DFT results

DFT-r2SCAN gives BeLaPt<sub>2</sub> [Cmcm] a magnetic moment of 0.00 μB/formula unit.